| formula | space group | method | result |
|---|---|---|---|
| Au$_3$Sn$_4$ | C2/m | r2SCAN meta-GGA | unit cell volume 335.7 Å³; number of atoms in the cell 14 |
| Cu$_2$Al$_2$SeS$_3$ | Pm | r2SCAN+rVV10 | conventional cell volume 151.5 Å³; number of atoms in the cell 8 |
| HfV$_3$ | P4/nmm | DFT-LDA | cell volume (Z = 2) 116.4 Å³ |
| cubic SrHfO3 | Pm-3m | SevenNet-l3i5 (machine-learned potential) | conventional cell volume (Z = 1) 70.99 Å³; volume per atom 14.20 Å³ |
| AlB2 | P6/mmm | MACE-MPA-0 (machine-learned potential) | unit cell volume 25.19 Å³; number of atoms in the cell 3 |
| NaNiSe | P4/nmm | r2SCAN meta-GGA | volume of the conventional unit cell 106.5 Å³; number of atoms in the cell 6; volume per atom 17.75 Å³ |
| LaAgZn$_2$Si | Imm2 | DFT (PBEsol) | unit cell volume (Z = 2) 189.6 Å³ |
| NaAlSi | P4/nmm | r2SCAN meta-GGA | volume of the conventional unit cell 124.0 Å³; number of atoms in the cell 6 |